SrCa2VF8 (P2/m, No. 10); r2SCAN+U; bulk modulus K 83 GPa
AgCrTe4 (P2/m); r2SCAN+rVV10; bulk modulus K 36 GPa
Sc2CF2 (P-3m1, No. 164); vdW-DF-cx; bulk modulus K 61 GPa
ordered Hf0.5Zr4.5In (P4/mmm, No. 123); r2SCAN+rVV10; bulk modulus K 100 GPa
GaAlNAs (Cc, No. 9); PBEsol; bulk modulus K 116 GPa
HfVRh6 (P4/mmm, No. 123); r2SCAN; bulk modulus K 258 GPa
Th3P2Te (P63/mmc); r2SCAN; bulk modulus K 100 GPa
Sc2ZrNiCu2In3 (Amm2, No. 38); r2SCAN; bulk modulus K 107 GPa
Sc2Zn3 (Cmcm); r2SCAN; bulk modulus K 82 GPa
GaAsO4 (P21/c, No. 14); PBEsol; bulk modulus K 205 GPa
Nb2MoO6 (P2/c, No. 13); r2SCAN+U; bulk modulus K 187 GPa
Y3PtSi3 (C2/m, No. 12); r2SCAN; bulk modulus K 105 GPa
La3ScO6 (R-3, No. 148); r2SCAN; bulk modulus K 130 GPa
Mg2Sc2N2SO (I4/mmm, No. 139); HISS; bulk modulus K 163 GPa
Hf2CuGe4 (Cmcm); PBEsol; bulk modulus K 130 GPa
B2 NiZn; r2SCAN; bulk modulus K 170 GPa
PdNiAgIn2 (P3m1, No. 156); HSE06; bulk modulus K 103 GPa
V7Ge (Pm-3, No. 200); MACE-MPA-0 (machine-learned potential); bulk modulus K 138 GPa
GdZnAsO (P4/nmm); r2SCAN; bulk modulus K 81 GPa
YNbPt2Sn2 (Pmn21); r2SCAN; bulk modulus K 131 GPa
Ga5Al2 (P4/mbm, No. 127); r2SCAN; bulk modulus K 65 GPa
NbSn (P63/mmc); r2SCAN; bulk modulus K 112 GPa
MgZn2V2O8 (C2/m, No. 12); r2SCAN; bulk modulus K 133 GPa
La23PdO24(O2)12 (Pm, No. 6); r2SCAN; bulk modulus K 117 GPa
Ni3CuBe2 (P4/mmm, No. 123); r2SCAN+rVV10; bulk modulus K 203 GPa
BaBi7Ti6O24 (P1, No. 1); r2SCAN; bulk modulus K 86 GPa
K3CoSn4 (Pmmn); r2SCAN; bulk modulus K 16 GPa
Ti17S20 (R3m); r2SCAN; bulk modulus K 99 GPa
LaPdZnSi2 (I-4m2, No. 119); r2SCAN; bulk modulus K 113 GPa
CuAu7Al2 (I4/mmm, No. 139); r2SCAN; bulk modulus K 129 GPa
Ba2TaO4 (P4/mmm, No. 123); r2SCAN; bulk modulus K 132 GPa
ordered BeSiAs0.5P1.5 (C2, No. 5); r2SCAN; bulk modulus K 96 GPa